Simulation summary

[r2SCAN+rVV10] C12H18Au2CuN6 (space group P21): first-order pressure coefficient of the electronic gap = -15.8 meV/GPa, calculated slope of Eg versus the natural logarithm of volume = 0.17 eV, calculated slope of the minimum direct gap vs. ln(V/V0) = 0.13 eV, bulk modulus B = 10.8 GPa